Computed values

formula & space group & functional & result \\
\hline
MnLi2H5 & Pmn21 & r²SCAN & electron density of states mass 4.5 m_e; effective density of conduction states at 300 K 2.4e+20 per cm³; distance to the next conduction band of its spin 0.00 eV; hole mass 1.3 m_e; hole density of states mass 7.6 m_e; effective density of valence states at 300 K 5.3e+20 per cm³ \\
Y(SeO$_{3}$)$_{2}$ & P2$_{1}$/c & r²SCAN & electron density of states mass 9.0 m_e; effective density of conduction states at 300 K 6.7e+20 per cm³; distance to the next conduction band of its spin 0.00 eV; hole mass 4.3 m_e; hole density of states mass 5.9 m_e; effective density of valence states at 300 K 3.6e+20 per cm³ \\
Sr$_{3}$Ga$_{3}$SbSi$_{2}$O$_{14}$ & P321 & r²SCAN & electron density of states mass 0.44 m_e; effective density of conduction states at 300 K 7.4e+18 per cm³; distance to the next conduction band 2.48 eV; hole mass 8.0 m_e; hole density of states mass 13 m_e; effective density of valence states at 300 K 1.2e+21 per cm³ \\
Ba$_{2}$CdO$_{2}$I$_{2}$ & C2/m & r²SCAN+rVV10 & electron density of states mass 0.41 m_e; effective density of conduction states at 300 K 6.6e+18 per cm³; distance to the next conduction band 1.22 eV; hole mass 3.0 m_e; hole density of states mass 9.1 m_e; effective density of valence states at 300 K 6.8e+20 per cm³ \\
SrHfS$_{3}$ & R-3 & r²SCAN+rVV10 & electron density of states mass 4.1 m_e; effective density of conduction states at 300 K 2.1e+20 per cm³; distance to the next conduction band 0.31 eV; hole mass 0.93 m_e; hole density of states mass 1.3 m_e; effective density of valence states at 300 K 3.9e+19 per cm³ \\
K$_{2}$SiAs$_{2}$ & Ibam & r²SCAN+rVV10 & electron density of states mass 1.5 m_e; effective density of conduction states at 300 K 4.5e+19 per cm³; distance to the next conduction band 0.17 eV; hole mass 1.0 m_e; hole density of states mass 1.6 m_e; effective density of valence states at 300 K 5e+19 per cm³ \\
KLiReF$_{6}$ & P-31c & r²SCAN & electron density of states mass 32 m_e; effective density of conduction states at 300 K 4.6e+21 per cm³; distance to the next conduction band of its spin 0.00 eV; distance to the conduction bottom of the other spin 1.56 eV; hole density of states mass 31 m_e; effective density of valence states at 300 K 4.4e+21 per cm³ \\
SrEuI2F2 & P4mm & r²SCAN+rVV10 & electron density of states mass 0.40 m_e; effective density of conduction states at 300 K 6.3e+18 per cm³; distance to the next conduction band of its spin 0.02 eV; distance to the conduction bottom of the other spin 0.27 eV; hole density of states mass 27 m_e; effective density of valence states at 300 K 3.6e+21 per cm³ \\
Rb$_{3}$Ho$_{3}$HfS$_{8}$ & R-3m & r²SCAN+rVV10 & electron density of states mass 0.64 m_e; effective density of conduction states at 300 K 1.3e+19 per cm³; distance to the next conduction band 0.24 eV; hole mass 0.85 m_e; hole density of states mass 2.0 m_e; effective density of valence states at 300 K 7.2e+19 per cm³ \\
triplite-type Co$_{2}$(PO$_{4}$)F & - & r²SCAN+U & electron density of states mass 36 m_e; effective density of conduction states at 300 K 5.5e+21 per cm³; distance to the next conduction band of its spin 0.00 eV; hole mass 8.7 m_e; hole density of states mass 7.0 m_e; effective density of valence states at 300 K 4.6e+20 per cm³ \\
CsBeCl3 & C2/m & r²SCAN+rVV10 & electron density of states mass 0.44 m_e; effective density of conduction states at 300 K 7.4e+18 per cm³; distance to the next conduction band 0.21 eV; hole mass 6.0 m_e; hole density of states mass 13 m_e; effective density of valence states at 300 K 1.2e+21 per cm³ \\
RbDyMo$_{2}$O$_{8}$ & P-3m1 & r²SCAN & electron density of states mass 2.8 m_e; effective density of conduction states at 300 K 1.2e+20 per cm³; distance to the next conduction band 0.00 eV; hole mass 3.9 m_e; hole density of states mass 11 m_e; effective density of valence states at 300 K 8.6e+20 per cm³ \\
RbLiOsCl$_{6}$ & P312 & r²SCAN+rVV10 & electron density of states mass 8.7 m_e; effective density of conduction states at 300 K 6.4e+20 per cm³; distance to the next conduction band of its spin 0.01 eV; distance to the conduction bottom of the other spin 1.90 eV; hole mass 6.9 m_e; hole density of states mass 4.9 m_e \\
TaPaTl2O8 & Cmmm & r²SCAN & electron density of states mass 0.41 m_e; effective density of conduction states at 300 K 6.6e+18 per cm³; distance to the next conduction band 1.23 eV; hole mass 0.94 m_e; hole density of states mass 3.0 m_e; effective density of valence states at 300 K 1.3e+20 per cm³ \\
K$_{4}$PbO$_{4}$ & P-1 & r²SCAN & electron density of states mass 0.57 m_e; effective density of conduction states at 300 K 1.1e+19 per cm³; distance to the next conduction band 0.98 eV; hole mass 26 m_e; hole density of states mass 19 m_e; effective density of valence states at 300 K 2e+21 per cm³ \\
BaWN$_{3}$ & C2/m & r²SCAN & electron density of states mass 5.9 m_e; effective density of conduction states at 300 K 3.6e+20 per cm³; distance to the next conduction band 0.68 eV; hole mass 2.1 m_e; hole density of states mass 3.6 m_e; effective density of valence states at 300 K 1.7e+20 per cm³ \\